When Ta2Se (C2/m) is calculated with r²SCAN, the conventional cell volume is 443.8 Å³ and the number of atoms in the cell is 24. We ran GGA-PBEsol on Na$_2$InGaS$_4$ (I$\bar{4}$) and found that its conventional cell volume is 388.1 Å³ and its number of atoms in the cell is 16. We ran LDA on AgCuAl$_2$ (P$\bar{6}$m2) and found that its conventional cell volume (Z = 1) is 57.52 Å³. When CaYC4 (Cmmm) is calculated with WC, the conventional cell volume (12 atoms) is 169.1 Å³ and the volume per atom is 14.09 Å³. When hexagonal lanthana (P$\bar{3}$m1) is calculated with GGA-PBEsol, the conventional cell volume (Z = 1) is 80.03 Å³. When Sc$_3$RhIn$_3$Si$_2$ (P$\bar{6}$2m) is calculated with r2SCAN+D3(BJ)-ATM+SOC, the conventional cell volume (Z = 1) is 172.1 Å³. We ran HSE on BaAuF (P4/nmm) and found that its conventional cell volume is 149.8 Å³ and its number of formula units Z is 2. We ran GGA-PBEsol on FeNi$_5$ (P2/m) and found that its conventional cell volume (Z = 1) is 63.03 Å³ and its volume per atom is 10.51 Å³. We ran GGA-PBE on TiSn$_2$GeO$_8$ (Cmm2) and found that its conventional cell volume (Z = 2) is 274.4 Å³ and its volume per atom is 11.43 Å³. When CsSnSb (R3m) is calculated with LDA, the conventional cell volume (hexagonal axes, 9 atoms) is 347.8 Å³ and the volume per atom is 38.64 Å³. When tungsten (W) (Im$\bar{3}$m) is calculated with EAM (force field), the conventional cell volume is 31.70 Å³, the number of atoms in the cell is 2 and the volume per atom is 15.85 Å³. We ran r²SCAN on AlVPd2 (P4/mmm) and found that its conventional cell volume is 56.18 Å³, its number of atoms in the cell is 4 and its volume per atom is 14.04 Å³.